At the DFT (r2SCAN) level, Y2ScIr4Ga3 [P-4m2] shows a reflectivity at 450 nm of 51 %, a reflectivity at 550 nm of 48 %, a reflectivity at 633 nm of 50 % and a reflectivity at 650 nm of 50 %.

At the DFT (r2SCAN) level, tetragonal AlAuMn [P4/mmm] shows a reflectivity at 450 nm of 53 %, a reflectivity at 550 nm of 60 %, a reflectivity at 633 nm of 58 % and a reflectivity at 650 nm of 58 %.

At the DFT (r2SCAN) level, Ca2Ni3Sn [R-3m] shows a reflectivity at 450 nm of 38 %, a reflectivity at 550 nm of 51 %, a reflectivity at 633 nm of 59 % and a reflectivity at 650 nm of 60 %.

At the DFT (r2SCAN) level, tetragonal Cu2PdZn3 [P4/mmm] shows a reflectivity at 450 nm of 53 %, a reflectivity at 550 nm of 75 %, a reflectivity at 633 nm of 86 % and a reflectivity at 650 nm of 87 %.

According to DFT (r2SCAN), orthorhombic CuMg2Pt [Pmmm] has a reflectivity at 450 nm of 67 %, a reflectivity at 550 nm of 74 %, a reflectivity at 633 nm of 76 % and a reflectivity at 650 nm of 76 %.

At the DFT (r2SCAN) level, hexagonal AlAuC2Hf4 [P-6m2] shows a reflectivity at 450 nm of 38 %, a reflectivity at 550 nm of 43 %, a reflectivity at 633 nm of 46 % and a reflectivity at 650 nm of 48 %.

At the DFT (r2SCAN) level, Zr4ZnSn [P4/mcc] shows a reflectivity at 450 nm of 46 %, a reflectivity at 550 nm of 52 %, a reflectivity at 633 nm of 51 % and a reflectivity at 650 nm of 50 %.

At the DFT (r2SCAN) level, tetragonal Mg3Ni [P4_2/mnm] shows a reflectivity at 450 nm of 66 %, a reflectivity at 550 nm of 59 %, a reflectivity at 633 nm of 57 % and a reflectivity at 650 nm of 57 %.

At the DFT (r2SCAN) level, YIr2Al10 [Cmcm] shows a reflectivity at 450 nm of 59 %, a reflectivity at 550 nm of 60 %, a reflectivity at 633 nm of 58 % and a reflectivity at 650 nm of 57 %.

At the DFT (r2SCAN) level, cubic Mn4TaW [F-43m] shows a reflectivity at 450 nm of 57 %, a reflectivity at 550 nm of 61 %, a reflectivity at 633 nm of 62 % and a reflectivity at 650 nm of 62 %.

At the DFT (r2SCAN) level, tetragonal Ga2Ta [I4_1/amd] shows a reflectivity at 450 nm of 47 %, a reflectivity at 550 nm of 55 %, a reflectivity at 633 nm of 57 % and a reflectivity at 650 nm of 57 %.

At the DFT (r2SCAN) level, monoclinic Ga3Mg3Rh [C2/m] shows a reflectivity at 450 nm of 64 %, a reflectivity at 550 nm of 63 %, a reflectivity at 633 nm of 66 % and a reflectivity at 650 nm of 67 %.

According to DFT (r2SCAN), orthorhombic Ca2In5Zn3 [Ibam] has a reflectivity at 450 nm of 67 %, a reflectivity at 550 nm of 60 %, a reflectivity at 633 nm of 63 % and a reflectivity at 650 nm of 63 %.

At the DFT (r2SCAN) level, orthorhombic Al3HfZn2 [Cmmm] shows a reflectivity at 450 nm of 62 %, a reflectivity at 550 nm of 60 %, a reflectivity at 633 nm of 59 % and a reflectivity at 650 nm of 59 %.

According to DFT (r2SCAN), hexagonal Al3CuPd2Y3 [P-62m] has a reflectivity at 450 nm of 50 %, a reflectivity at 550 nm of 53 %, a reflectivity at 633 nm of 54 % and a reflectivity at 650 nm of 55 %.

At the DFT (r2SCAN) level, cubic AlCa2Li [Fm-3m] shows a reflectivity at 450 nm of 52 %, a reflectivity at 550 nm of 40 %, a reflectivity at 633 nm of 39 % and a reflectivity at 650 nm of 40 %.

According to DFT (r2SCAN), tetragonal AsCaPd [I4_1md] has a reflectivity at 450 nm of 40 %, a reflectivity at 550 nm of 45 %, a reflectivity at 633 nm of 43 % and a reflectivity at 650 nm of 44 %.

At the DFT (r2SCAN) level, tetragonal Au12Sr [I4/mmm] shows a reflectivity at 450 nm of 45 %, a reflectivity at 550 nm of 61 %, a reflectivity at 633 nm of 72 % and a reflectivity at 650 nm of 74 %.

At the DFT (r2SCAN) level, monoclinic Ba2In3Sn2 [C2/m] shows a reflectivity at 450 nm of 59 %, a reflectivity at 550 nm of 56 %, a reflectivity at 633 nm of 55 % and a reflectivity at 650 nm of 56 %.

According to DFT (r2SCAN), cubic EuPd3S4 [Pm-3n] has a reflectivity at 450 nm of 40 %, a reflectivity at 550 nm of 41 %, a reflectivity at 633 nm of 44 % and a reflectivity at 650 nm of 44 %.

At the DFT (r2SCAN) level, tetragonal Ge7Rh5 [I4mm] shows a reflectivity at 450 nm of 48 %, a reflectivity at 550 nm of 53 %, a reflectivity at 633 nm of 52 % and a reflectivity at 650 nm of 52 %.

According to DFT (r2SCAN), orthorhombic ordered ZrGa0.75Al0.25 [Pmm2] has a reflectivity at 450 nm of 43 %, a reflectivity at 550 nm of 39 %, a reflectivity at 633 nm of 44 % and a reflectivity at 650 nm of 45 %.

At the DFT (r2SCAN) level, orthorhombic PPd2Sr [Pnma] shows a reflectivity at 450 nm of 43 %, a reflectivity at 550 nm of 41 %, a reflectivity at 633 nm of 43 % and a reflectivity at 650 nm of 42 %.

According to DFT (r2SCAN), tetragonal CrV4W5 [P4/mmm] has a reflectivity at 450 nm of 55 %, a reflectivity at 550 nm of 56 %, a reflectivity at 633 nm of 57 % and a reflectivity at 650 nm of 57 %.

At the DFT (r2SCAN) level, Ba3Zr2O6 [I4/mmm] shows a reflectivity at 450 nm of 12 %, a reflectivity at 550 nm of 12 %, a reflectivity at 633 nm of 10 % and a reflectivity at 650 nm of 10 %.

According to DFT (r2SCAN), cubic La12Si6Sn [Im-3] has a reflectivity at 450 nm of 49 %, a reflectivity at 550 nm of 56 %, a reflectivity at 633 nm of 56 % and a reflectivity at 650 nm of 56 %.

According to DFT (r2SCAN), orthorhombic HfScSi2 [Amm2] has a reflectivity at 450 nm of 48 %, a reflectivity at 550 nm of 44 %, a reflectivity at 633 nm of 46 % and a reflectivity at 650 nm of 46 %.

According to DFT (r2SCAN), trigonal AcLaNi2Sb2 [P-3m1] has a reflectivity at 450 nm of 34 %, a reflectivity at 550 nm of 41 %, a reflectivity at 633 nm of 45 % and a reflectivity at 650 nm of 46 %.

According to DFT (r2SCAN), orthorhombic LaMg10Sr [Pmmm] has a reflectivity at 450 nm of 71 %, a reflectivity at 550 nm of 68 %, a reflectivity at 633 nm of 69 % and a reflectivity at 650 nm of 70 %.

At the DFT (r2SCAN) level, Y4PtZn [F-43m] shows a reflectivity at 450 nm of 62 %, a reflectivity at 550 nm of 58 %, a reflectivity at 633 nm of 54 % and a reflectivity at 650 nm of 54 %.

According to r2SCAN+rVV10, Ba2Au2BiSb [P-6m2] has a reflectivity at 450 nm of 42 %, a reflectivity at 550 nm of 50 %, a reflectivity at 633 nm of 52 % and a reflectivity at 650 nm of 52 %.

According to DFT (r2SCAN), orthorhombic ordered RhSn0.5Ge0.5 [Pmmn] has a reflectivity at 450 nm of 48 %, a reflectivity at 550 nm of 53 %, a reflectivity at 633 nm of 56 % and a reflectivity at 650 nm of 56 %.